First-principles data

- Pt5InP (P4/mmm), (101) surface, ending in half a plane of Pt over Pt and Pt: r²SCAN perpendicular relaxation of the outermost platinum atoms away from the slab's central plane -0.35 Å
- NaSr2OsO6 (P21/c), (010) surface, ending in O over O: r²SCAN perpendicular relaxation of the outermost oxygen atoms away from the slab's central plane -0.32 Å
- Al4 O7 Zn1 (C2/c, no. 15), (110) surface plane, top layer O, then Al: r²SCAN perpendicular relaxation of the outermost oxygen atoms away from the slab's central plane 0.07 Å
- Ba3 In1 P3 (Pnma, no. 62), (100) surface plane, top layer P, then Ba: r²SCAN+rVV10 perpendicular relaxation of the outermost phosphorus atoms away from the slab's central plane -0.07 Å
- Ag4 Mg3 (I4/mmm, no. 139), (101) surface plane, top layer half a layer of Mg, then Mg and Ag: r²SCAN perpendicular relaxation of the outermost magnesium atoms away from the slab's central plane -0.15 Å
- Au1 H3 Ti3 (Pm-3n, no. 223), (100) surface plane, top layer half a layer of TiH, then Ti2AuH2: r²SCAN perpendicular relaxation of the outermost titanium atoms away from the slab's central plane -0.16 Å, perpendicular relaxation of the outermost hydrogen atoms away from the slab's central plane -0.08 Å
- Sc3CuS (Cmcm), (100) surface, ending in Sc3CuS over Sc3CuS: r²SCAN perpendicular relaxation of the outermost scandium atoms away from the slab's central plane -0.16 Å, perpendicular relaxation of the outermost copper atoms away from the slab's central plane -0.19 Å, perpendicular relaxation of the outermost sulfur atoms away from the slab's central plane 0.17 Å
- Ba1 Se4 Si1 Sn1 (P21/m, no. 11), (100) surface plane, top layer 2 Se, then Si: r²SCAN+rVV10 perpendicular relaxation of the outermost selenium atoms away from the slab's central plane -0.02 Å
- Sb1 Sc2 Te1 (P4/mmm, no. 123), (100) surface plane, top layer half a layer of ScTe, then ScSb: r²SCAN+rVV10 perpendicular relaxation of the outermost scandium atoms away from the slab's central plane -0.45 Å, perpendicular relaxation of the outermost tellurium atoms away from the slab's central plane 0.16 Å
- Ni2P2O7 (C2/m), (11-1) surface, ending in half a plane of O over half a plane of O and P: r²SCAN+U perpendicular relaxation of the outermost oxygen atoms away from the slab's central plane -0.27 Å
- C15 Laves phase BaRh2, (111) surface plane, top layer half a layer of Rh, then Ba: r²SCAN perpendicular relaxation of the outermost rhodium atoms away from the slab's central plane -0.66 Å
- orthorhombic CaMoO3, (100) surface plane, top layer 2 O, then Ca: r²SCAN perpendicular relaxation of the outermost oxygen atoms away from the slab's central plane -0.16 Å